Task: estimate the r2SCAN result for FrClF4 (C2/c).
Answer: rms displacement along one axis at 298 K (Fr) 0.200 Å, rms displacement along one axis at 298 K (Cl) 0.194 Å and rms displacement along one axis at 298 K (F) 0.245 Å

Task: estimate the r2SCAN result for LiTbO2 (Pnma).
Answer: rms displacement along one axis at 298 K (Li) 0.117 Å, rms displacement along one axis at 298 K (Tb) 0.067 Å and rms displacement along one axis at 298 K (O) 0.079 Å

Q: What does r2SCAN give for CaBi(BO3)2 (R-3)?
A: The rms displacement along one axis at 298 K (Ca) is 0.083 Å, the rms displacement along one axis at 298 K (Bi) is 0.071 Å, the rms displacement along one axis at 298 K (B) is 0.081 Å and the rms displacement along one axis at 298 K (O) is 0.100 Å.

Task: estimate the r2SCAN+U result for Mn2SnO4 (Imma).
Answer: rms displacement along one axis at 298 K (Mn) 0.082 Å, rms displacement along one axis at 298 K (Sn) 0.064 Å and rms displacement along one axis at 298 K (O) 0.079 Å

Task: estimate the r2SCAN result for Ba3Ga(BO3)3 (R-3).
Answer: rms displacement along one axis at 298 K (Ba) 0.082 Å, rms displacement along one axis at 298 K (Ga) 0.070 Å, rms displacement along one axis at 298 K (B) 0.076 Å and rms displacement along one axis at 298 K (O) 0.088 Å

Q: What does r2SCAN+rVV10 give for CH4LiN3 (P21/c)?
A: The rms displacement along one axis at 298 K (Li) is 0.128 Å, the rms displacement along one axis at 298 K (C) is 0.104 Å, the rms displacement along one axis at 298 K (N) is 0.122 Å and the rms displacement along one axis at 298 K (H) is 0.173 Å.

Task: estimate the r2SCAN result for Li4As2O7 (P-1).
Answer: rms displacement along one axis at 298 K (Li) 0.113 Å, rms displacement along one axis at 298 K (As) 0.080 Å and rms displacement along one axis at 298 K (O) 0.103 Å

Q: What does r2SCAN+rVV10 give for Ba(OH)2·H2O (Pmc21)?
A: The rms displacement along one axis at 298 K (Ba) is 0.106 Å, the rms displacement along one axis at 298 K (O) is 0.137 Å and the rms displacement along one axis at 298 K (H) is 0.183 Å.

Task: estimate the r2SCAN result for Lu3RuO7 (Amm2).
Answer: rms displacement along one axis at 298 K (Lu) 0.069 Å, rms displacement along one axis at 298 K (Ru) 0.056 Å and rms displacement along one axis at 298 K (O) 0.087 Å

Task: estimate the r2SCAN result for Tb2O3 (Ia-3).
Answer: rms displacement along one axis at 298 K (Tb) 0.062 Å and rms displacement along one axis at 298 K (O) 0.075 Å

Q: What does r2SCAN+U+rVV10 give for Tl2Mn3Cl8 (C2/m)?
A: The rms displacement along one axis at 298 K (Tl) is 0.182 Å, the rms displacement along one axis at 298 K (Mn) is 0.148 Å and the rms displacement along one axis at 298 K (Cl) is 0.160 Å.

Task: estimate the r2SCAN+rVV10 result for Ba4Te3S (Pmmm).
Answer: rms displacement along one axis at 298 K (Ba) 0.119 Å, rms displacement along one axis at 298 K (Te) 0.110 Å and rms displacement along one axis at 298 K (S) 0.128 Å

Task: estimate the r2SCAN result for Sr3AgSbO6 (R-3c).
Answer: rms displacement along one axis at 298 K (Ag) 0.131 Å, rms displacement along one axis at 298 K (Sr) 0.083 Å, rms displacement along one axis at 298 K (Sb) 0.061 Å and rms displacement along one axis at 298 K (O) 0.091 Å

Q: What does r2SCAN+U give for Ba2CaCuMn2F14 (C2/c)?
A: The rms displacement along one axis at 298 K (Ba) is 0.099 Å, the rms displacement along one axis at 298 K (Ca) is 0.090 Å, the rms displacement along one axis at 298 K (Cu) is 0.092 Å, the rms displacement along one axis at 298 K (Mn) is 0.085 Å and the rms displacement along one axis at 298 K (F) is 0.119 Å.

Task: estimate the r2SCAN result for L12 YPd3.
Answer: rms displacement along one axis at 298 K (Y) 0.076 Å and rms displacement along one axis at 298 K (Pd) 0.082 Å

Q: What does r2SCAN+rVV10 give for ZnC2O4N4H6 (Pc)?
A: The rms displacement along one axis at 298 K (Zn) is 0.121 Å, the rms displacement along one axis at 298 K (C) is 0.113 Å, the rms displacement along one axis at 298 K (O) is 0.136 Å, the rms displacement along one axis at 298 K (N) is 0.124 Å and the rms displacement along one axis at 298 K (H) is 0.183 Å.